Simulation summary

With r2SCAN+rVV10 with HSE06 band edges, we obtain for Ce on Cd's site in Ag2CdSnSe2S2 [Fmm2] (in the growth that favours it most) (remark: further charges may be stable) a formation energy at the VBM for charge state +1 of 1.01 eV. Calculations on interstitial Ag in chalcopyrite AgGaSe2 [I-42d] (in the growth that favours it most) with r2SCAN+rVV10 with HSE06 band edges yield a formation energy at the VBM for charge state +1 of 0.36 eV and a formation energy at the VBM for charge state 0 of 1.79 eV. With r2SCAN with HSE06 band edges, we obtain for the Sn_{Ga} defect in GaPtTa [F-43m] (defect formation energy minimized over growth conditions) (remark: further charges may be stable) a formation energy at the VBM for charge state +1 of -0.65 eV and a formation energy at the VBM for charge state 0 of 0.97 eV. Calculations on the Te_{Se} defect in Cd2TeSe [I-42d] (defect formation energy minimized over growth conditions) with r2SCAN+rVV10 with HSE06 band edges yield a formation energy at the VBM for charge state 0 of 0.06 eV. With r2SCAN with HSE06 band edges, we obtain for the N_{Si} defect in calcium silicon nitride [Pbca] (growth environment most conducive to this defect, lattice site 8c (0.23, 0.52, 0.81)) (remark: further charges may be stable) a formation energy at the VBM for charge state +1 of 5.75 eV, a formation energy at the VBM for charge state 0 of 7.64 eV, a formation energy at the VBM for charge state -1 of 9.38 eV, a formation energy at the VBM for charge state -2 of 11.98 eV and a formation energy at the VBM for charge state -3 of 15.02 eV. With r2SCAN+rVV10 with HSE06 band edges, we obtain for the N_{S} defect in thallium bismuth sulfide [R-3m] (defect formation energy minimized over growth conditions) a formation energy at the VBM for charge state +1 of 3.62 eV, a formation energy at the VBM for charge state 0 of 3.17 eV and a formation energy at the VBM for charge state -1 of 3.17 eV. Calculations on the As_{Sb} defect in Ga4Sb3As [I-42m] (Wyckoff 4d, x = 0, y = 0.5, z = 0.25, most favourable chemical potentials for this defect) with r2SCAN+rVV10 with HSE06 band edges yield a formation energy at the VBM for charge state 0 of 0.06 eV. Calculations on the Si_{i} defect in silver orthosilicate [P42/n] (chemical potentials set by the host's decomposition products) with r2SCAN with HSE06 band edges (remark: further charges may be stable) yield a formation energy at the VBM for charge state +4 of 4.39 eV, a formation energy at the VBM for charge state +3 of 4.72 eV, a formation energy at the VBM for charge state +2 of 5.26 eV, a formation energy at the VBM for charge state +1 of 6.91 eV and a formation energy at the VBM for charge state 0 of 7.86 eV.